First-principles data

AlTi (No. 156) | r2SCAN | unit cell volume (10 atoms): 165.8 Å³ | volume per atom: 16.58 Å³
CrGeV₆ (No. 38) | r2SCAN | unit cell volume (Z = 2): 208.0 Å³
orthorhombic ClKO₄ | HSE06 | unit cell volume: 380.2 Å³ | number of formula units Z: 4
As₆Ge₅O₂₅ (No. 148) | r2SCAN+rVV10 | unit cell volume (hexagonal axes, 108 atoms): 1499 Å³
O₄PtSn (No. 65) | PBEsol | unit cell volume: 138.0 Å³ | number of formula units Z: 2
AgAl₂LiSe₈Sn₂ (No. 44) | r2SCAN+rVV10 | unit cell volume (28 atoms): 653.5 Å³
Al₂BaPdPt (No. 67) | r2SCAN | unit cell volume: 422.1 Å³ | number of atoms in the cell: 20
AgBC₄N₃P (No. 160) | PBEsol | unit cell volume (hexagonal axes, 30 atoms): 598.8 Å³ | volume per atom: 19.96 Å³
BiIn₂Sr (No. 59) | PET-OMat-S (machine-learned potential) | unit cell volume: 265.1 Å³ | number of formula units Z: 2
As₃B₂Ga₃N₃Sb (No. 157) | PET-OMat-S (machine-learned potential) | unit cell volume: 183.8 Å³ | number of formula units Z: 1
Rh7Ga (Fm-3m) | PBEsol | unit cell volume: 432.4 Å³ | number of formula units Z: 4 | volume per atom: 13.51 Å³
B₂CNi₂Yb (No. 139) | MACE-MPA-0 (machine-learned potential) | unit cell volume (12 atoms): 130.5 Å³
As₆Be₄Ca₃Zn₂ (No. 15) | r2SCAN+rVV10 | unit cell volume: 1110 Å³ | number of formula units Z: 4 | volume per atom: 18.50 Å³
ClHgO₂Tl (No. 12) | HSE06 | unit cell volume: 370.0 Å³ | number of formula units Z: 4
Mn₁₆O₃₁ (No. 8) | r2SCAN+U | unit cell volume (Z = 2): 970.1 Å³
Ge₅Pb₃ (No. 38) | HSE06 | unit cell volume: 470.8 Å³ | number of formula units Z: 2 | volume per atom: 29.43 Å³
OTa (No. 221) | SevenNet-l3i5 (machine-learned potential) | unit cell volume: 75.72 Å³ | number of formula units Z: 3
NaO₄SiY (No. 62) | r2SCAN | unit cell volume (28 atoms): 366.8 Å³ | volume per atom: 13.10 Å³
ordered Mg₀.₅Zn₀.₅SnSb₂ (No. 82) | r2SCAN+rVV10 | unit cell volume (16 atoms): 522.6 Å³
YSF (P63/mmc) | r2SCAN+rVV10 | unit cell volume: 234.8 Å³ | number of atoms in the cell: 12
LuO₄Ta (No. 113) | r2SCAN | unit cell volume (Z = 2): 153.6 Å³
BrILiTl (No. 160) | r2SCAN | unit cell volume (hexagonal axes, 12 atoms): 377.5 Å³
Mo₃Rh₅ (No. 38) | r2SCAN+SOC | unit cell volume (16 atoms): 227.9 Å³
Br₃GaNaTl (No. 11) | r2SCAN+rVV10 | unit cell volume: 364.7 Å³ | number of formula units Z: 2
GdNi5 (P6/mmm) | r2SCAN | unit cell volume (Z = 1): 80.10 Å³ | volume per atom: 13.35 Å³
Heusler Ag₂LiSn | PBE | unit cell volume: 298.7 Å³ | number of atoms in the cell: 16 | volume per atom: 18.67 Å³
BSiV₆ (No. 26) | r2SCAN | unit cell volume (Z = 2): 197.0 Å³
Al₆Re (No. 63) | r2SCAN | unit cell volume: 447.4 Å³ | number of formula units Z: 4 | volume per atom: 15.98 Å³
AsSeTe (No. 12) | rev-vdW-DF2 | unit cell volume (Z = 4): 336.5 Å³ | volume per atom: 28.04 Å³
Al₂S₃ (No. 12) | r2SCAN | unit cell volume (20 atoms): 377.1 Å³ | volume per atom: 18.85 Å³
F₂H₃K₅ (No. 12) | SevenNet-l3i5 (machine-learned potential) | unit cell volume: 427.6 Å³ | number of formula units Z: 2 | volume per atom: 21.38 Å³
O₂Pb (No. 166) | r2SCAN+rVV10 | unit cell volume (hexagonal axes, Z = 3): 116.2 Å³